Calculated properties

Q: What does r2SCAN give for VPd₅P [P4/mmm]?
A: The calculated VBM–CBM gap is 0.00 eV.